- cubic LaPd3(100)/tetragonal TaMoN(001) interface: r²SCAN+rVV10 work of separation 2.29 J/m2, d_min (film–substrate) 2.23 Å, contact potential difference 2.15 eV
- P21/c HfO2(10-1) on P4/nmm Ba2OTe(001): r²SCAN+rVV10 work of separation 0.84 J/m2, d_min (film–substrate) 2.54 Å, dipole-induced potential shift at the interface 0.57 eV